Computed values

formula & symmetry & method & non-SOC r2SCAN band gap [eV] & expt. \\
\hline
Ca2Sb2O6(O2) & P-1 & DFT (r2SCAN) & 3.31 & - \\
CsYHgSe$_3$ & Cmcm & DFT (r2SCAN) & 1.88 & optical gap 2.54 eV (orthorhombic, single crystal, (001) face) \\
zinc-blende GaAs & - & DFT (r2SCAN) & 0.96 & band gap 1.43 eV (sphalerite, at Γ) \\
NaBa2LaS4 & P2/m & DFT (r2SCAN) & 1.93 & - \\
IrAsS & Pmn2$_1$ & DFT (r2SCAN) & 1.13 & - \\
CsHgBr$_2$F & P2$_1$/m & DFT (r2SCAN) & 2.47 & - \\
ZnO & P6$_3$mc & DFT (r2SCAN) & 1.18 & ZnO (hexagonal): band gap 3.2 eV (300 K, direct) \\
Na$_2$Li$_8$U$_{11}$W$_2$O$_{44}$ & P$\bar{1}$ & DFT (r2SCAN) & 1.64 & - \\